Simulation summary

## NdSF (Cmme)
N12 results
total magnetic moment: 0.00 μB per formula unit

## Zn2GaSe3Br (Pm)
r2SCAN+rVV10 results
total spin moment: 0.00 μB per formula unit

## CuInXeBr4 (I-4)
r2SCAN+rVV10 results
magnetic moment per formula unit: 0.00 μB

## ScMg8 (Cmcm)
r2SCAN results
total magnetic moment: 0.00 μB/formula unit

## Nb2Ir2BeGa2 (P-4m2)
PBE results
net moment per formula unit: 0.00 μB

## MnPd6Zn5 (Cmmm)
r2SCAN results
total spin moment per formula unit: 0.00 μB

## La5Sc4Ag4 (I4/m)
r2SCAN results
net magnetic moment per f.u.: 3.01 Bohr magnetons

## Ag2CdGeSe4 (I-4)
r2SCAN+rVV10 results
magnetic moment: 0.00 μB per formula unit

## TbHfF7 (Imma)
PBE results
remark: 4f moments left out
total spin moment: 0.00 μB per formula unit

## Mn2CoPb (F-43m)
r2SCAN results
remark: another spin order may be lower
magnetic moment: 9.00 μB/formula unit

## silver orthovanadate (Pmn21)
r2SCAN results
net magnetic moment: 0.00 μB per formula unit

## Li2CuAs (P63/mmc)
HSE06 results
magnetic moment per formula unit: 0.00 μB